Simulation summary

r²SCAN+D4 predicts that LiI in I4/mmm has an exfoliation energy (E_exf) of 4.8 meV Å⁻².
r²SCAN+rVV10 predicts that orthorhombic Ta3I7 in Cmce, orthorhombic has an exfoliation energy (E_exf) of 16.6 meV Å⁻², an E_exf per atom of 79 meV/atom, a single-layer ionization energy (IE) of 5.17 eV and a monolayer electron affinity of 4.15 eV.
r²SCAN+rVV10 predicts that orthorhombic molybdenum dichloride dioxide in Pmm2, orthorhombic has an exfoliation energy (E_exf) of 5.6 meV Å⁻², an E_exf per atom of 17 meV/atom, an exfoliation energy relative to a lower-energy bulk stacking of 11.4 meV Å⁻² and a single-layer ionization energy (IE) of 8.29 eV.
r²SCAN+rVV10 gives orthorhombic RuOCl2 in Immm, orthorhombic an exfoliation energy (E_exf) of 17.6 meV Å⁻², an E_exf per atom of 57 meV/atom, a single-layer ionization energy (IE) of 6.35 eV and a monolayer electron affinity of 5.45 eV.
r²SCAN+rVV10 gives tetragonal iron(II) sulfide an exfoliation energy (E_exf) of 20.7 meV Å⁻² and an exfoliation energy without dispersion correction of 4.97 meV Å⁻².
r²SCAN+rVV10 gives monoclinic Hf2TiS6 in C2/m, monoclinic an exfoliation energy (E_exf) of 18.8 meV Å⁻², an E_exf per atom of 69 meV/atom, a single-layer ionization energy (IE) of 6.51 eV and a monolayer electron affinity of 5.63 eV.
r²SCAN+rVV10 gives tetragonal Zr3Se2 in I4/mmm, tetragonal an exfoliation energy (E_exf) of 32.9 meV Å⁻², an E_exf per atom of 86 meV/atom, a monolayer density of states at the Fermi level of 0.28 per eV per atom, a monolayer WF of 4.03 eV and an out-of-plane distance between a layer's outermost nuclei of 5.69 Å.
r²SCAN+rVV10 predicts that tetragonal europium oxybromide in P4/nmm, tetragonal has an exfoliation energy (E_exf) of 19.4 meV Å⁻², an E_exf per atom of 49 meV/atom, a monolayer WF of 7.03 eV and a net moment μ_net of the free-standing layer of 6 μB per formula unit.